Computed values

## krausite (KFe(SO₄)₂·H₂O)
r2SCAN+U and HSE06 results
highest polar longitudinal optical phonon frequency: 3574 cm⁻¹

## Sr₂P₆O₁₇ (space group #4)
r²SCAN results
highest polar longitudinal optical phonon frequency: 1385 cm⁻¹

## BiRhTe (space group #198)
r²SCAN results
highest polar longitudinal optical phonon frequency: 209 cm⁻¹

## RbAu(SO₄)₂ (space group #2)
r²SCAN results
highest polar longitudinal optical phonon frequency: 1326 cm⁻¹

## BaSnS₃ (space group #62)
r2SCAN and r2SCAN+rVV10 results
highest polar longitudinal optical phonon frequency: 340 cm⁻¹

## MgGa₂TeSe₃ (space group #1)
r2SCAN and r2SCAN+rVV10 results
highest polar longitudinal optical phonon frequency: 307 cm⁻¹

## BiPdTeO₆ (space group #163)
r2SCAN and HSE06 results
highest polar longitudinal optical phonon frequency: 658 cm⁻¹

## BaLaAgTeS₂ (space group #63)
r2SCAN and r2SCAN+rVV10 results
highest polar longitudinal optical phonon frequency: 258 cm⁻¹